DFT-r2SCAN gives tin incorporated on the aluminum site in glassy Al2HfO5 (mean across sites) (remark: the same calculation in HSE06 failed its lab check; a learned potential made the glass) a (+/0) thermodynamic transition level above the valence band edge of 3.20 eV, a (0/−) thermodynamic transition level above the valence band edge of 2.10 eV and a (+/−) thermodynamic transition level above the valence band edge of 2.65 eV.

DFT-HSE06 predicts that N on O's site in BiCuO2 (P21/m) (site 2e at 0.8 0.25 0.92) has a (0/−) thermodynamic transition level above the valence band edge of 0.46 eV and a (0/−) thermodynamic transition level below the conduction band edge of 1.37 eV.